First-principles data

compound; space group; case; method; remark; result; expt.
Cu2HgSiSSe3; Cm; -; r2SCAN; -; frequency of the lowest Γ-point optical mode (negative values denote imaginary frequencies) 34.39 1/cm; -
In3Te2; P-3m1, no. 164; -; r2SCAN; on (0001); "PZC (r2SCAN) 0.31 V; double-layer capacitance (r2SCAN) 13.0 μF/cm²"; -
CsMoBr6; C2/c, no. 15; -; r2SCAN+U+rVV10; -; net magnetic moment μ 0.12 μB/atom; -
RbLiHg2Cl6; R-3, no. 148; -; r2SCAN+rVV10; -; "E_hull 47 meV/atom; cohesive energy (E_coh) 2.55 eV/atom; density 3.99 g cm⁻³; formation enthalpy with spin-orbit coupling -1.364 eV/atom"; -
KNaMg2P2; P4mm, no. 99; -; r2SCAN; -; VB1–VB2 splitting 0.00 eV; -
LuTaO4 (lutetium tantalate); I4_1/a, no. 88; O monovacancy (VO); r2SCAN with HSE06 band edges; further charges may be stable; "E(+2/+1) - E_VBM 3.55 eV; E_CBM - E(+2/+1) 2.46 eV; E(+1/0) - E_VBM 4.13 eV; E_CBM - E(+1/0) 1.88 eV"; -
CF/MoS2 vdW heterojunction; -; -; r2SCAN+rVV10 with HSE06 band edges; -; CBM of CF relative to MoS2 0.107 eV; -
Cs2LiNiI6; P-3m1, no. 164; -; r2SCAN+U+rVV10; -; "Ni 3d partial density of states at the Fermi level per eV per Ni atom 0.096; I 5p partial density of states at the Fermi level per eV per I atom 0.57"; -
Ti2MoAu2; Cmmm, no. 65; -; r2SCAN; -; heat of formation -0.32 eV/atom; -
La3PbO; Pm-3m; -; r2SCAN; -; mean atomic volume 26.2 Å^3/atom; -
Sr3Pt2Ga9; Immm; -; r2SCAN; -; ρλ along the worst axis 42.9 ×10⁻¹⁶ Ω m²; -
GdLuO3; Pnma, no. 62; -; r2SCAN and HSE06; -; "electronic contribution to the dielectric constant 4.02; index of refraction 2.01; birefringence Δn 0.056; sub-bandgap reflectance 0.112; electronic dipole polarizability 8.23 Å³ per formula unit; wavenumber of the highest-lying longitudinal polar phonon 644 1/cm"; -
Na2YScTe4; P2/m, no. 10; -; B1WC; -; theoretical band gap Eg 1.62 eV; -
ordered La2In0.75Ga0.25; Cmc2_1, no. 36; -; r2SCAN; -; "zz component of the Ga electric-field-gradient tensor in its principal axis system 3.81 ×10²¹ V/m²; asymmetry parameter η of the Ga EFG tensor 0.47; unsigned quadrupole coupling constant (QCC) of Ga 15.8 MHz; highest nuclear quadrupole resonance frequency of gallium 8.17 MHz"; -
RuRhCoAl; P3m1, no. 156; (11-20) face, 8.2-Å-thick slab; r2SCAN; -; net magnetic moment μ 0.86 μB/atom; -
SrHf2O5; P1, no. 1; -; PET-MAD, harmonic, on a structure that the potential relaxed and DFT didn't; -; "frequency of the softest zone-centre optic mode with a machine-learning interatomic potential (negative when imaginary) 21 1/cm; highest zone-centre mode wavenumber from an ML force field neglecting LO/TO splitting 834 1/cm; minimum phonon frequency over cell-doubling q-points with a machine-learned interatomic potential (negative values denote imaginary frequencies) 8 1/cm; largest imaginary phonon frequency from a machine-learning potential (given as negative, 0 if none) 0 1/cm; maximum phonon frequency (machine-learning potential) 844 1/cm; MLIP-predicted mean phonon wavenumber 315 1/cm"; -
Ba3Sr(C2O4)4; P1, no. 1; -; r2SCAN; -; "band gap pressure coefficient 0.0 meV/GPa; theoretical volume deformation potential of the band gap aV 0.00 eV; bulk modulus 42.4 GPa"; -
SrZn2O3; Immm; at 300 K; r2SCAN; -; "lattice thermal conductivity κL in the a direction 4.5 W/(m·K); phonon thermal conductivity along b 5.0 W/(m·K); κ_lat (c axis) 4.1 W/(m·K)"; -
C10H8BrN3O2; P-1; -; r2SCAN+rVV10; -; bulk modulus K 13 GPa; -
gamma-TiCu; P4/nmm; -; r2SCAN; -; "one-dimensional r.m.s. amplitude of vibration of titanium atoms at 298 K 0.070 Å; one-dimensional r.m.s. amplitude of vibration of copper atoms at 298 K 0.086 Å"; -
FeCr2O4 (iron(II) chromite); Cmcm, no. 63; -; r2SCAN+U; -; "modulus of rigidity (G) 91.2 GPa; Young's modulus 239 GPa; Poisson ratio 0.31; density 5.54 g cm⁻³; bulk modulus 209 GPa; universal elastic anisotropy index 0.77"; "FeCr2O4 (chromite, Fd-3m): bulk modulus 197 GPa; FeCr2O4 (chromite, spinel, Fd-3m): shear modulus 104.9 GPa (single crystal, 298 K), density 5.1 g/cm³ (specific gravity of mineral)"
Rb2NiI5; I4mm, no. 107; -; r2SCAN+U+rVV10; -; spin polarization of the current 99 %; -
chalcopyrite zinc tin nitride; -; Al-on-Zn substitution (AlZn); r2SCAN with HSE06 band edges; -; E_CBM - E(+1/0) 0.01 eV; -
TeSe; P1, no. 1; Br-on-Se substitution (BrSe), 1a site at (0.5, 0.23, 0.68); r2SCAN+rVV10 with HSE06 band edges; further charges may be stable; "zero-phonon line (ZPL) for hole capture at q = 0 0.73 eV; reorganization energy for hole capture by the q = 0 defect 0.35 eV; ⟨ħω⟩ (h⁺ capture, initial q = 0) 10 meV; lower bound on the Huang–Rhys factor S for hole capture in charge state 0 36.1; classical hole capture barrier (q = 0) 0.10 eV; peak emission energy Eem for hole capture at charge 0 (if radiative) 0.38 eV"; -
Cs4AcO4; C2/m, no. 12; -; r2SCAN+rVV10; -; "average QTAIM charge of Cs 0.77 e; average QTAIM charge of Ac 2.20 e; average QTAIM charge of O -1.32 e"; -
PaPt2Al; P6_3/mmc, no. 194; -; the RPA on the bulk modulus (on r2SCAN's orbitals); -; bulk modulus K calculated within the RPA 197 GPa; -
Li2PbNiO4; Imma, no. 74; -; r2SCAN+U; -; electron band mass 0.46 m₀; -
ScCo4Sn; F-43m; -; r2SCAN + spin-orbit coupling; -; spin magnetisation 0.98 T; -
cubic lead(II) fluoride; -; temperature: 300, carriers: electrons, doping: 19; r2SCAN; -; "μe (AMSET, 300 K, second-best axis) 7 cm²/Vs; fraction of electron scattering due to polar phonons in the pure crystal at room temperature 97 %; polar optical phonon scattering rate of electrons in the pure crystal at room temperature 284.1 per ps; μn from AMSET at room temperature and 10¹⁹ electrons/cm³ 16 cm²/Vs; σ (AMSET, ne = 10¹⁹ cm⁻³, T = 300 K) 25 S/cm; maximum n-type power factor along the best axis at room temperature (AMSET) 21.8 μW/(cm K²)"; -
TaRhAuZn; I-4m2; -; PET-OMat-S (machine-learned potential); -; frequency of the lowest Γ-point optical mode (negative values denote imaginary frequencies) 102.8 1/cm; -
Si2ON2 (disilicon dinitride oxide); Cmc2_1, no. 36; Cl-on-N substitution (ClN); HSE06; -; "E(+2/0) - E_VBM 2.65 eV; E_CBM - E(+2/0) 3.94 eV; E_CBM - E(0/-1) 2.41 eV; E(-1/-2) - E_VBM 4.47 eV; E_CBM - E(-1/-2) 2.11 eV"; -
Hf4Ni3P8; P-4m2; -; r2SCAN-L; -; average DOS within approximately ±0.4 eV of the Fermi level 0.420 states/eV per atom; -